Simulation summary

Formula & Space group & Case & Functional & Remark & E_f(q = 0, E_F = E_VBM) [eV] & E_f(q = -1, E_F = E_VBM) [eV] \\
\hline
orthorhombic Sn3CdCs2Se8 & P212121 & N incorporated on the Se sublattice, at (0.02, 0.11, 0.74) on Wyckoff site 4a, growth optimized to form this defect & r2SCAN+rVV10 with HSE06 band edges & further charges may be stable & 3.46 & 4.47 \\